First-principles data

Formula  Symmetry  System  Method  Remark  Result  experimental value
Na14Cd2O9  P-3  Na on Cd's site  r2SCAN with HSE06 band edges  further charges may be stable  number of unpaired electrons per defect of charge 0 1; number of unpaired electrons per defect of charge -1 0.00  -
Mg<sub>2</sub>ZnO<sub>3</sub>  P-3m1, No. 164  -  r2SCAN meta-GGA  -  mean atomic volume 9.4 A^3/atom  -
Ba<sub>2</sub>CuAuSb<sub>2</sub>  P-6m2, No. 187  -  r2SCAN+rVV10  -  imaginary part of the dielectric constant due to interband transitions at 0.5 eV 6.9; imaginary part of the dielectric constant due to interband transitions at 0.75 eV 3.7; imaginary part of the dielectric constant due to interband transitions at 1 eV 3.8; imaginary part of the dielectric constant due to interband transitions at 1.25 eV 4.3; imaginary part of the dielectric constant due to interband transitions at 1.5 eV 8.2; imaginary part of the dielectric constant due to interband transitions at 2 eV 23  -
KSb<sub>2</sub>(PO<sub>4</sub>)(SO<sub>4</sub>)<sub>2</sub>  P-1, No. 2  -  HSE06 hybrid DFT  -  theoretical band-gap energy 5.62 eV  -
NiMn<sub>2</sub>O<sub>6</sub>  P-31m, No. 162  -  r2SCAN+U+rVV10 shifted to the HSE06 gap  -  n(E ⊥ c) at 589 nm 3.08; RI at 589 nm (along c) 2.38  -
cubic ytterbium dihydride  -  -  r2SCAN meta-GGA  -  imaginary part of the dielectric constant due to interband transitions at 0.5 eV 18; imaginary part of the dielectric constant due to interband transitions at 0.75 eV 17; imaginary part of the dielectric constant due to interband transitions at 1 eV 9.3; imaginary part of the dielectric constant due to interband transitions at 1.25 eV 4.4; imaginary part of the dielectric constant due to interband transitions at 1.5 eV 2.7; imaginary part of the dielectric constant due to interband transitions at 2 eV 1.4  -
orthorhombic FeGaO3  Pna21  -  r2SCAN meta-GGA  -  density 5.55 g/cm³; energy relative to the most stable decomposition products 17 meV/atom; cohesive energy (E<sub>coh</sub>) 5.08 eV/atom  density = 5330 kg/m³, or 5.33 g/cm³
amorphous La<sub>0.5</sub>Hf<sub>0.36</sub>Bi<sub>0.14</sub>O<sub>1.68</sub>  -  -  r2SCAN+rVV10  a learned potential made the glass  high-frequency relative permittivity (ε<sub>∞</sub>) 4.39; static relative permittivity 24.8  -
Hf<sub>2</sub>Pd<sub>2</sub>AlSb  I-42d, No. 122  As<sub>Sb</sub> defect, optimal growth conditions for forming the defect  r2SCAN with HSE06 band edges  -  formation energy at the VBM for charge state 0 1.14 eV  -
Sr2Bi  I4/mmm  -  r2SCAN+rVV10  -  elastic modulus c<sub>11</sub> 50.6 GPa; elastic modulus c<sub>12</sub> 11.5 GPa; elastic modulus c<sub>13</sub> 14.4 GPa; elastic modulus c<sub>33</sub> 77.5 GPa; elastic modulus c<sub>44</sub> 18.6 GPa; elastic modulus c<sub>66</sub> 24.7 GPa  -
MnFe<sub>3</sub>Al<sub>4</sub>  P4/mmm, No. 123  -  r2SCAN meta-GGA  -  pressure coefficient of the highest-frequency mode 4.6 cm-1/GPa; mode Grüneisen parameter of the highest-frequency phonon 1.70; smallest Gruneisen parameter of phonon modes at 50 cm-1 and above 1.3; bulk modulus of elasticity 129 GPa  -
C<sub>10</sub>H<sub>14</sub>Cl<sub>2</sub>N<sub>4</sub>O<sub>7</sub>P<sub>2</sub>  C2/c, No. 15  V<sub>C</sub> defect, Wyckoff position 8f (0.12, 0.17, 0.4), chemical potentials set by the host's decomposition products  r2SCAN+rVV10 with HSE06 band edges  further charges may be stable  formation energy at the VBM for charge state +2 -0.08 eV; formation energy at the VBM for charge state +1 0.93 eV; formation energy at the VBM for charge state 0 1.86 eV; formation energy at the VBM for charge state -1 4.36 eV; formation energy at the VBM for charge state -2 8.59 eV  -
Mg<sub>7</sub>SCl<sub>12</sub>  R-3, No. 148  -  r2SCAN meta-GGA  -  ab-plane effective electron mass 0.39 mₑ; conduction-band effective mass along c 0.40 mₑ  -
LaVGe<sub>3</sub>  P6<sub>3</sub>/mmc, No. 194  double counting: fixed, bands: pbesol, kelvin: 600  PBEsol+DMFT at 600 K with a fixed double counting, paramagnetic  -  gap in the paramagnetic DMFT spectral function 0.0 eV; m*/m<sub>band</sub> (DMFT) 1.25; Sommerfeld constant per formula unit calculated within DMFT 5.2 mJ/(mol K²); maximum persistent local magnetic moment along one axis in the paramagnetic state (DMFT) 0.30 μB; highest DMFT-calculated instantaneous local moment along the quantization axis 1.91 μB  -
lanthanum disilicate  P1, No. 1  for T = 600 K  r2SCAN meta-GGA  -  lattice thermal conductivity (κ<sub>l</sub>) along [100] 1.5 W/m-K; phonon thermal conductivity along b 1.3 W/m-K; κ<sub>lat</sub> (c axis) 1.1 W/m-K  -
Mn<sub>2</sub>MoGa  P4/mmm, No. 123  -  r2SCAN meta-GGA  -  unscreened Drude plasma energy 3.79 eV; lowest principal unscreened plasma frequency 3.69 eV; lowest plasmon energy 15.68 eV; solar absorptance of an opaque sample 47 %; visible light transmittance of a 10 nm film 20 %; spectral extent of optical hyperbolicity 0.00 eV  -
Al<sub>4</sub>N<sub>3</sub>P  Pm, No. 6  +1.5% biaxial strain parallel to (001)  HSE06 hybrid DFT  -  wavenumber of the lowest-lying optical phonon at the Brillouin zone centre (negative if imaginary) 171.0 cm^-1  -
amorphous Al2O3  -  Re on Al's site, mean over sites  HSE06 hybrid DFT  this method missed its lab check; a learned potential made the glass  E<sub>vert</sub>(+1→0) referenced to the valence band maximum 4.84 eV; vertical CTL (+1 → 0) depth from the CBM 0.63 eV; E<sub>vert</sub>(0→+1) referenced to the valence band maximum 2.21 eV; vertical CTL (0 → +1) depth from the CBM 3.26 eV; E<sub>vert</sub>(-1→0) referenced to the valence band maximum 2.80 eV; vertical CTL (-1 → 0) depth from the CBM 2.66 eV  -
CaAuPdGe<sub>2</sub>  I-4m2, No. 119  -  DFT (PBEsol)  -  heat of formation -0.60 eV/atom  -
Hf<sub>3</sub>TaSn<sub>2</sub>  P-3m1, No. 164  -  MGGAC  -  N(E) within ~0.2 eV of E<sub>F</sub> 0.455 states/eV per atom  -
Zr<sub>3</sub>Cu  Cmcm, No. 63  -  r2SCAN meta-GGA  -  Zr 4d orbital occupancy per atom 3.1; occupied Zr 4d band centre relative to E<sub>F</sub> -1.48 eV; Cu 3d orbital occupancy per atom 9.6; occupied Cu 3d band centre relative to E<sub>F</sub> -3.80 eV  -
ordered Zr<sub>0.5</sub>Ti<sub>0.5</sub>W<sub>2</sub>  F-43m, No. 216  -  r2SCAN meta-GGA  -  average net Bader charge per Zr atom 1.55 e; average net Bader charge per Ti atom 1.41 e; average net Bader charge per W atom -0.74 e  -
Fm-3m NiSi2(111) on I4/mcm AgAuF4(112)  -  -  r2SCAN+rVV10  -  shortest nearest-neighbour distance across the interface 1.61 Å; interface dipole potential step ΔV -2.23 eV  -
Hf<sub>2</sub>PdSi<sub>2</sub>  Immm, No. 71  at a pressure of 3 GPa  HSE06 hybrid DFT  without LO-TO splitting  highest optical phonon frequency at Γ 471 cm^-1  -